[r2SCAN] AgCuPd2Mg4 (No. 166): Pd 4d PDOS per atom integrated over occupied states = 9.7, mean energy of the filled palladium 4d states measured from the Fermi level = -3.14 eV, Cu 3d PDOS per atom integrated over occupied states = 9.9, mean energy of the filled copper 3d states measured from the Fermi level = -3.02 eV, Ag 4d PDOS per atom integrated over occupied states = 9.9, mean energy of the filled silver 4d states measured from the Fermi level = -5.55 eV
[r2SCAN] CuPt2La2 (No. 12): La 5d PDOS per atom integrated over occupied states = 2.1, mean energy of the filled lanthanum 5d states measured from the Fermi level = -2.73 eV, La 4f PDOS per atom integrated over occupied states = 0.2, mean energy of the filled lanthanum 4f states measured from the Fermi level = -2.44 eV, Pt 5d PDOS per atom integrated over occupied states = 9.0, mean energy of the filled platinum 5d states measured from the Fermi level = -3.33 eV
[r2SCAN+U] UBa2F8 (No. 139): Ba 5p PDOS per atom integrated over occupied states = 5.9, band center ε_5p − E_VBM of occupied Ba states = -11.52 eV, U 6d PDOS per atom integrated over occupied states = 1.1, band center ε_6d − E_VBM of occupied U states = -5.35 eV, U 5f PDOS per atom integrated over occupied states = 2.6, band center ε_5f − E_VBM of occupied U states = -1.05 eV
[r2SCAN] CuLaCa2Ba (No. 123): Cu 3d PDOS per atom integrated over occupied states = 9.7, mean energy of the filled copper 3d states measured from the Fermi level = -3.46 eV
[r2SCAN] Sc3OS (No. 63): Sc 3d PDOS per atom integrated over occupied states = 1.8, mean energy of the filled scandium 3d states measured from the Fermi level = -2.14 eV, O 2p PDOS per atom integrated over occupied states = 5.0, mean energy of the filled oxygen 2p states measured from the Fermi level = -6.14 eV, S 3p PDOS per atom integrated over occupied states = 4.8, mean energy of the filled sulfur 3p states measured from the Fermi level = -5.56 eV
[r2SCAN] Au3AgY2 (No. 164): Y 4d PDOS per atom integrated over occupied states = 2.2, mean energy of the filled yttrium 4d states measured from the Fermi level = -2.88 eV, Ag 4d PDOS per atom integrated over occupied states = 9.8, mean energy of the filled silver 4d states measured from the Fermi level = -4.64 eV, Au 5d PDOS per atom integrated over occupied states = 9.6, mean energy of the filled gold 5d states measured from the Fermi level = -4.92 eV
[r2SCAN+rVV10] C8H10ClNO3 (P-1): C 2p PDOS per atom integrated over occupied states = 2.7, band center ε_2p − E_VBM of occupied C states = -4.67 eV, H 1s PDOS per atom integrated over occupied states = 0.6, band center ε_1s − E_VBM of occupied H states = -5.78 eV, O 2p PDOS per atom integrated over occupied states = 4.8, band center ε_2p − E_VBM of occupied O states = -3.35 eV
[r2SCAN+rVV10] Rb5Pb3Br12 (P-62m): Rb 4p PDOS per atom integrated over occupied states = 6.0, mean energy of the filled rubidium 4p states measured from the Fermi level = -9.35 eV, Pb 6s PDOS per atom integrated over occupied states = 1.9, mean energy of the filled lead 6s states measured from the Fermi level = -6.45 eV, Pb 6p PDOS per atom integrated over occupied states = 1.4, Br 4p PDOS per atom integrated over occupied states = 5.5
[r2SCAN] BaAu9Bi2 (R-3m): Bi 6p PDOS per atom integrated over occupied states = 3.3, mean energy of the filled bismuth 6p states measured from the Fermi level = -3.04 eV
[r2SCAN] Y2AuZn4Al3 (P-4m2): Y 4d PDOS per atom integrated over occupied states = 2.4, mean energy of the filled yttrium 4d states measured from the Fermi level = -2.04 eV, Au 5d PDOS per atom integrated over occupied states = 9.6, mean energy of the filled gold 5d states measured from the Fermi level = -5.00 eV, Zn 3d PDOS per atom integrated over occupied states = 9.9, mean energy of the filled zinc 3d states measured from the Fermi level = -7.64 eV
[r2SCAN+rVV10] BiSn3Se6 (P21/m): Se 4p PDOS per atom integrated over occupied states = 4.5, mean energy of the filled selenium 4p states measured from the Fermi level = -3.01 eV
[r2SCAN+rVV10] C13H16O3 (No. 4): C 2p PDOS per atom integrated over occupied states = 2.8, band center ε_2p − E_VBM of occupied C states = -4.67 eV, H 1s PDOS per atom integrated over occupied states = 0.7, band center ε_1s − E_VBM of occupied H states = -4.98 eV, O 2p PDOS per atom integrated over occupied states = 4.5, band center ε_2p − E_VBM of occupied O states = -4.00 eV
[r2SCAN] NbSc2BiO8 (No. 65): Nb 4d PDOS per atom integrated over occupied states = 2.4, band center ε_4d − E_VBM of occupied Nb states = -3.83 eV, O 2p PDOS per atom integrated over occupied states = 4.9, band center ε_2p − E_VBM of occupied O states = -2.32 eV
[r2SCAN] Ru2Mg3La3 (No. 12): La 5d PDOS per atom integrated over occupied states = 2.5, mean energy of the filled lanthanum 5d states measured from the Fermi level = -1.82 eV, La 4f PDOS per atom integrated over occupied states = 0.2, mean energy of the filled lanthanum 4f states measured from the Fermi level = -1.50 eV, Ru 4d PDOS per atom integrated over occupied states = 7.6, mean energy of the filled ruthenium 4d states measured from the Fermi level = -2.04 eV
[r2SCAN] WAm6O12 (No. 148): O 2p PDOS per atom integrated over occupied states = 4.8, band center ε_2p − E_VBM of occupied O states = -4.48 eV
[r2SCAN] La6ZnIn (I4/mmm): La 5d PDOS per atom integrated over occupied states = 2.3, mean energy of the filled lanthanum 5d states measured from the Fermi level = -1.07 eV, La 4f PDOS per atom integrated over occupied states = 0.1, mean energy of the filled lanthanum 4f states measured from the Fermi level = -0.74 eV, Zn 3d PDOS per atom integrated over occupied states = 10, mean energy of the filled zinc 3d states measured from the Fermi level = -7.14 eV
[r2SCAN] InNb3 (No. 123): Nb 4d PDOS per atom integrated over occupied states = 4.2, mean energy of the filled niobium 4d states measured from the Fermi level = -1.96 eV, In 5s PDOS per atom integrated over occupied states = 1.0, mean energy of the filled indium 5s states measured from the Fermi level = -6.41 eV, In 5p PDOS per atom integrated over occupied states = 2.3, mean energy of the filled indium 5p states measured from the Fermi level = -2.73 eV
[r2SCAN] MoVNbTi (No. 216): Ti 3d PDOS per atom integrated over occupied states = 2.8, mean energy of the filled titanium 3d states measured from the Fermi level = -1.48 eV, Nb 4d PDOS per atom integrated over occupied states = 4.4, mean energy of the filled niobium 4d states measured from the Fermi level = -1.96 eV, V 3d PDOS per atom integrated over occupied states = 3.8, mean energy of the filled vanadium 3d states measured from the Fermi level = -1.46 eV
[r2SCAN] VNb5Ta2 (No. 139): Ta 5d PDOS per atom integrated over occupied states = 3.9, mean energy of the filled tantalum 5d states measured from the Fermi level = -1.73 eV, Nb 4d PDOS per atom integrated over occupied states = 4.3, mean energy of the filled niobium 4d states measured from the Fermi level = -1.73 eV, V 3d PDOS per atom integrated over occupied states = 3.8, mean energy of the filled vanadium 3d states measured from the Fermi level = -1.38 eV
[r2SCAN+U] MoTl2F5 (No. 15): Tl 6s PDOS per atom integrated over occupied states = 1.8, band center ε_6s − E_VBM of occupied Tl states = -3.20 eV, Tl 6p PDOS per atom integrated over occupied states = 0.5, band center ε_6p − E_VBM of occupied Tl states = -4.22 eV, Mo 4d PDOS per atom integrated over occupied states = 3.9, band center ε_4d − E_VBM of occupied Mo states = -2.49 eV
[r2SCAN] CuPt12Co3 (No. 123): Co 3d PDOS per atom integrated over occupied states = 7.5, mean energy of the filled cobalt 3d states measured from the Fermi level = -2.81 eV, Pt 5d PDOS per atom integrated over occupied states = 9.0, mean energy of the filled platinum 5d states measured from the Fermi level = -3.59 eV, Cu 3d PDOS per atom integrated over occupied states = 9.7, mean energy of the filled copper 3d states measured from the Fermi level = -2.31 eV
[r2SCAN] Ir3Ge4 (C2/m): Ir 5d PDOS per atom integrated over occupied states = 8.1, mean energy of the filled iridium 5d states measured from the Fermi level = -3.07 eV, Ge 4s PDOS per atom integrated over occupied states = 1.5, mean energy of the filled germanium 4s states measured from the Fermi level = -8.82 eV, Ge 4p PDOS per atom integrated over occupied states = 2.5, mean energy of the filled germanium 4p states measured from the Fermi level = -3.72 eV
[r2SCAN] IrGaCaO6 (No. 163): O 2p PDOS per atom integrated over occupied states = 4.9, mean energy of the filled oxygen 2p states measured from the Fermi level = -2.92 eV
[r2SCAN] RbTlC2O6 (No. 15): C 2p PDOS per atom integrated over occupied states = 1.4, band center ε_2p − E_VBM of occupied C states = -5.84 eV, O 2p PDOS per atom integrated over occupied states = 4.8, band center ε_2p − E_VBM of occupied O states = -3.17 eV
[r2SCAN] BiPt2Y2Sb (No. 6): Bi 6p PDOS per atom integrated over occupied states = 3.6, mean energy of the filled bismuth 6p states measured from the Fermi level = -3.41 eV, Sb 5s PDOS per atom integrated over occupied states = 1.6, mean energy of the filled antimony 5s states measured from the Fermi level = -10.31 eV, Sb 5p PDOS per atom integrated over occupied states = 3.6, mean energy of the filled antimony 5p states measured from the Fermi level = -3.64 eV
[r2SCAN] Ag2Mg3La (No. 191): La 5d PDOS per atom integrated over occupied states = 2.6, mean energy of the filled lanthanum 5d states measured from the Fermi level = -1.50 eV, La 4f PDOS per atom integrated over occupied states = 0.1, mean energy of the filled lanthanum 4f states measured from the Fermi level = -1.19 eV, Ag 4d PDOS per atom integrated over occupied states = 9.8, mean energy of the filled silver 4d states measured from the Fermi level = -5.27 eV
[r2SCAN] Sc5As2Te2 (Cmce): Sc 3d PDOS per atom integrated over occupied states = 2.0, mean energy of the filled scandium 3d states measured from the Fermi level = -2.28 eV, As 4s PDOS per atom integrated over occupied states = 1.6, mean energy of the filled arsenic 4s states measured from the Fermi level = -11.78 eV, As 4p PDOS per atom integrated over occupied states = 4.0, mean energy of the filled arsenic 4p states measured from the Fermi level = -3.83 eV
[r2SCAN] YScO3 (P63/mmc): Y 4d PDOS per atom integrated over occupied states = 1.2, band center ε_4d − E_VBM of occupied Y states = -2.27 eV, Sc 3d PDOS per atom integrated over occupied states = 1.2, band center ε_3d − E_VBM of occupied Sc states = -2.55 eV, O 2p PDOS per atom integrated over occupied states = 5.0, band center ε_2p − E_VBM of occupied O states = -1.84 eV
[r2SCAN+U] MnBiTeO6 (No. 14): Bi 6s PDOS per atom integrated over occupied states = 1.8, band center ε_6s − E_VBM of occupied Bi states = -8.67 eV, Bi 6p PDOS per atom integrated over occupied states = 1.2, band center ε_6p − E_VBM of occupied Bi states = -4.73 eV, Mn 3d PDOS per atom integrated over occupied states = 4.9, band center ε_3d − E_VBM of occupied Mn states = -3.66 eV